DFT results

formula	space group	theory	remark	ΔE<sub>f</sub> [eV atom⁻¹]
NpNi<sub>2</sub>Tl<sub>2</sub>S<sub>4</sub>	C2/m, No. 12	DFT-r2SCAN	-	-0.9
IrCuO<sub>3</sub>	P2/m, No. 10	DFT-r2SCAN	-	-0.8
NaAg5Cl12	P-1	r²SCAN+rVV10	-	-0.7
Mn<sub>4</sub>NbP<sub>2</sub>	P4<sub>2</sub>/mnm, No. 136	r²SCAN+rVV10	doubtful: it includes the strain energy of another functional's geometry	-0.4
ordered CdTe<sub>0.5</sub>S<sub>0.25</sub>Se<sub>0.25</sub>	Cm, No. 8	DFT-PBEsol	-	-0.5
Ca4RhIn3	Pmm2	SevenNet-l3i5 (machine-learned potential)	-	-0.4
antiperovskite SnSr<sub>3</sub>O	Pm-3m, No. 221	PBEsol+D3	-	-1.6
ordered Hf<sub>0.25</sub>Zr<sub>0.75</sub>Si<sub>2</sub>	P-1, No. 2	BEEF-vdW	doubtful: it includes the strain energy of another functional's geometry	-0.6
InY<sub>2</sub>Te<sub>4</sub>	C2/m, No. 12	r²SCAN+rVV10	-	-1.2
Rh<sub>2</sub>La<sub>2</sub>Sb	P4/mbm, No. 127	DFT-r2SCAN	-	-0.9
GaZnHf	P-6m2, No. 187	DFT-PBEsol	-	-0.4
InAlPt<sub>5</sub>Pd	Immm, No. 71	DFT-r2SCAN	-	-0.6